Compound; Space group; Functional; Total spin moment [μB per formula unit]
orthorhombic LaPtAl₄; Cmcm; r²SCAN; 0.00
triclinic MoSe₂O₇; P1; r²SCAN; 0.00